Calculated properties

* Ru3Al2Si3 (space group P-1), Al on Si's site, site 2i at 0.46 0.58 0.65, in the growth that favours it most: r2SCAN with HSE06 band edges formation energy at the VBM for charge state 0 0.18 eV, formation energy at the VBM for charge state -1 0.18 eV
* RbGe3As3 (space group Pnma, #62), Te_As center, 4c site at fractional coordinates (0.12, 0.25, 0.42), growth optimized for forming this defect: r2SCAN+rVV10 with HSE06 band edges (remark: further charges may be stable) formation energy at the VBM for charge state +1 0.53 eV, formation energy at the VBM for charge state 0 1.44 eV, formation energy at the VBM for charge state -1 2.23 eV
* K3Na2SnP3 (space group Cmce, #64), H_i center, under the most favorable growth conditions for the defect: r2SCAN+rVV10 with HSE06 band edges (remark: further charges may be stable) formation energy at the VBM for charge state +1 -0.06 eV, formation energy at the VBM for charge state -1 3.08 eV
* BaTa2O6 (space group P-31m, #162), Vac_Ta center, under the most favorable growth conditions for the defect: r2SCAN with HSE06 band edges formation energy at the VBM for charge state +3 4.09 eV, formation energy at the VBM for charge state +2 4.34 eV, formation energy at the VBM for charge state 0 6.67 eV, formation energy at the VBM for charge state -1 8.63 eV, formation energy at the VBM for charge state -2 11.35 eV, formation energy at the VBM for charge state -4 17.04 eV
* CuZn3InS5 (space group P1, #1), Co_Zn center, 1a site (0.0, 0.2, 0.4), most favorable growth conditions for the defect: r2SCAN with HSE06 band edges (remark: further charges may be stable) formation energy at the VBM for charge state +3 0.94 eV, formation energy at the VBM for charge state 0 0.02 eV, formation energy at the VBM for charge state -1 2.18 eV
* double perovskite NaCa2IO6, N_O center, 4e site (0.18, 0.17, 0.45), in equilibrium with the decomposition products of the host: r2SCAN with HSE06 band edges formation energy at the VBM for charge state +1 3.63 eV, formation energy at the VBM for charge state 0 5.06 eV, formation energy at the VBM for charge state -1 7.70 eV
* MgCN2 (space group R-3m, #166), Ce_Mg center, under the most favorable growth conditions for the defect: r2SCAN with HSE06 band edges formation energy at the VBM for charge state +2 -1.61 eV, formation energy at the VBM for charge state +1 -0.77 eV, formation energy at the VBM for charge state -1 6.67 eV, formation energy at the VBM for charge state -2 11.60 eV, formation energy at the VBM for charge state -3 16.65 eV, formation energy at the VBM for charge state -4 22.33 eV
* Y2(CN2)3 (space group R-3c, #167), Y_i center, chemical potentials set by the host's decomposition products: r2SCAN with HSE06 band edges formation energy at the VBM for charge state +3 -6.39 eV, formation energy at the VBM for charge state +2 -3.21 eV, formation energy at the VBM for charge state 0 3.55 eV, formation energy at the VBM for charge state -1 7.29 eV, formation energy at the VBM for charge state -2 12.08 eV
* wurtzite GaN (space group P6_3mc, #186), Sr_Ga center, under the most favorable growth conditions for the defect: r2SCAN with HSE06 band edges (remark: further charges may be stable) formation energy at the VBM for charge state 0 4.50 eV, formation energy at the VBM for charge state -1 5.42 eV
* Hf2ZrPt4Sb4 (space group I-42m, #121), Vac_Hf center, under the most favorable growth conditions for the defect: r2SCAN with HSE06 band edges formation energy at the VBM for charge state 0 3.37 eV, formation energy at the VBM for charge state -1 3.56 eV, formation energy at the VBM for charge state -2 3.92 eV, formation energy at the VBM for charge state -3 4.45 eV, formation energy at the VBM for charge state -4 5.16 eV
* Y4Zr3O12 (space group P-1), interstitial Zr, in the growth that favours it most: r2SCAN with HSE06 band edges formation energy at the VBM for charge state -2 15.37 eV
* double perovskite Ba2MgWO6 (space group Fm-3m, #225), H_i center, under the most favorable growth conditions for the defect: r2SCAN with HSE06 band edges (remark: further charges may be stable) formation energy at the VBM for charge state +1 -1.48 eV, formation energy at the VBM for charge state 0 1.98 eV